Computed values

GGA-PBEsol run on WMo2Si6 (C222) finished: unit cell volume (Z = 2) = 239.4 Å³
GGA-PBE run on orthorhombic CsBaBr2Cl (#62) finished: unit cell volume = 820.0 Å³, number of formula units Z = 4
SevenNet-l3i5+D3(BJ) (machine-learned potential) run on Ba2CaB2Se5S (P1) finished: unit cell volume (Z = 1) = 290.8 Å³
AM05 run on rhombohedral LaAlGa2O6 (#146) finished: unit cell volume (hexagonal axes) = 324.3 Å³, number of formula units Z = 3
BLYP run on trigonal CaZn2N2 (#164) finished: unit cell volume (5 atoms) = 65.70 Å³, volume per atom = 13.14 Å³
vdW-DF-cx run on hcp In (P63/mmc) finished: unit cell volume (2 atoms) = 53.63 Å³
r²SCAN run on tetragonal TiO2 (#137) finished: unit cell volume = 59.00 Å³, number of formula units Z = 2, volume per atom = 9.833 Å³
r2SCAN+rVV10 run on stibioclaudetite (SbAsO3) finished: unit cell volume (20 atoms) = 317.4 Å³
GGA-PBEsol run on kiddcreekite Cu6SnWS8 finished: unit cell volume (64 atoms) = 1233 Å³, volume per atom = 19.26 Å³
LDA run on orthorhombic LaPd2As2 (#69) finished: unit cell volume = 373.4 Å³, number of atoms in the cell = 20
optB86b-vdW run on PrNi (Cmcm) finished: unit cell volume (8 atoms) = 174.2 Å³
HSE run on PbTiO4 (P2/c) finished: unit cell volume = 140.3 Å³, number of formula units Z = 2
GGA-PBE run on tetragonal Tl2PbSnI6 (#123) finished: unit cell volume (10 atoms) = 499.0 Å³, volume per atom = 49.90 Å³
r2SCAN+rVV10 run on rhombohedral Li2HfI6 (#148) finished: unit cell volume (hexagonal axes) = 914.5 Å³, number of formula units Z = 3
r2SCAN+U run on orthorhombic K2Co3(SO4)3(OH)2·2H2O (#36) finished: unit cell volume (Z = 4) = 1316 Å³
GGA-PBEsol run on tetragonal LuScAl2O6 (#123) finished: unit cell volume = 96.02 Å³, number of formula units Z = 1